Simulation summary

ErH2Cl [P-3m1] was studied in r2SCAN+rVV10, where its shortest Er–H bond length equals 2.11 Å and its shortest Er–Cl bond length equals 2.73 Å.

Within r2SCAN+rVV10 with HSE06 band edges, Fd-3m Ge(110) on P4/nmm BaHfN2(001), fit 2 is found to have a barrier height for holes going from Ge to BaHfN2 of 0.456 eV and a barrier height for electrons going from BaHfN2 to Ge of -1.02 eV.

BaSn2O3 [Cmcm] was studied in r²SCAN, where its centre of the most intense infrared absorption band equals 591 1/cm, its intensity of the strongest IR band equals 1302 km/mol, its sum of IR intensities equals 4589 km/mol and its highest infrared-active longitudinal optical mode frequency equals 679 1/cm.

Y4HfN5 [C2/m] was studied in r²SCAN, where its V/N equals 13.9 Å^3/atom.

V12Au3Ge [Pmmm] was studied in r²SCAN, where its enthalpy of formation equals -0.18 eV per atom.

N vacancy in C17H10AgF5N4O2 [P-1] (site 2i at 0.32 0.88 0.52, in equilibrium with the phases into which the crystal would decompose) was studied in r2SCAN+rVV10 with HSE06 band edges, where its E_f(q = -1, EF = E_VBM) equals 2.73 eV.

Within r2SCAN+rVV10, RbFeZrSe3 [P2_1/m] is found to have an average Rb Bader charge of 0.81 e, an average Fe Bader charge of 0.59 e, an average Zr Bader charge of 1.91 e and an average Se Bader charge of -1.10 e.

KRb3Li2Bi2 [Pm] was studied in r²SCAN, where its V/N equals 40.5 Å^3/atom.

Na2CeNiF8 [P-1] was studied in r2SCAN+U shifted to the HSE06 gap, where its n(0) equals 1.58, its electronic contribution to the dielectric constant equals 2.48, its n(589 nm) equals 1.61, its birefringence Δn at long wavelengths equals 0.080, its refractive-index anisotropy at 589 nm equals 0.098 and its Abbe number (νd) equals 20.

Ca2ScHfP4 [P2/m] was studied in r²SCAN, where its lightness in the CIE L*a*b* color space equals 67, its a* value equals -3, its colour coordinate b* equals 4 and its chroma (C*ab) equals 5.

K2(H2O2)(C2O4) [C2/c] was studied in r²SCAN, where its computed min. direct gap equals 4.03 eV.

Within r2SCAN+rVV10, the P-62m TaN(10-11)/I4/mmm BaO2(001) interface (remark: this method failed a lab check: work of separation) is found to have a separation work of 4.24 J m⁻².

Within r2SCAN with spin–orbit coupling, PdV2O6 [C2/m] is found to have a spin splitting ΔEVB of 0.00 meV, a coefficient α of the SOC-induced valence-band spin splitting of 0.00 eV Å, a conduction-electron spin splitting of 0.00 meV and a k-linear conduction-band spin-splitting coefficient of 0.00 eV Å.

Within r²SCAN, MgAgAs-type ErAuSn is found to have an average QTAIM atomic volume of Er of 16.7 Å3, an average QTAIM atomic volume of Au of 28.3 Å3 and an average QTAIM atomic volume of Sn of 28.1 Å3.

CuHTe [P-1] was studied in r2SCAN+rVV10, where its plasma frequency equals 4.84 eV, its root-mean-square Fermi velocity equals 8.72 ×10⁵ m/s, its product of resistivity and mean free path equals 19.7 ×10⁻¹⁶ Ω m², its lowest Drude plasma frequency equals 0.23 eV, its plasma frequency along the direction where it is highest equals 7.08 eV and its ρλ along the most favorable axis equals 11.1 ×10⁻¹⁶ Ω m².

Vanadium substituting for Ta in Li4TaNb3O12 [R3] was studied in the study of a defect (r2SCAN, along one configuration coordinate), where its defect luminescence FWHM at 300 K equals 0.72 eV and its defect electron-phonon coupling strength (Huang-Rhys S) equals 14.8.